DFT results

Q: What does DFT (r2SCAN) give for Rh2NbGa (space group I4/mmm)?
A: The phonon-limited resistivity at 300 K along the best direction in r2SCAN, with any correction for spin-orbit coupling is 16.13 μΩ cm.